* SrCu2GeSe4 (Ama2), temperature: 600, bands: hse06, doping: 19: Boltzmann transport at a constant relaxation time (r2SCAN's bands fitted to HSE06's, with spin-orbit coupling) Seebeck coefficient at 600 K and a hole concentration of 10¹⁹ cm⁻³ in the constant relaxation time approximation 457 μV K⁻¹, conductivity effective mass m*c for 10¹⁹ cm⁻³ p-type doping at 600 K 1.05 m₀, Fermi surface complexity factor at a hole concentration of 10¹⁹ cm⁻³ and 600 K 2.2, p-type PF_max (600 K, τ = 10 fs) 25.8 μW/(cm K²), best-axis power factor S²σ at optimal hole doping at 600 K for a relaxation time of 10 fs 44.6 μW/(cm K²), p-type PF_best/PF_worst at 600 K and the optimal doping for the best axis 5.7